First-principles data

Crystal & Space group & Method & Remark & Alloy formation enthalpy from the I4/mmm parent compounds PtB and RhB [meV atom⁻¹] \\
\hline
RhPt3B4 & C222 & DFT-r2SCAN & doubtful: the cell and its end members may not have kept one structure & -25.03 \\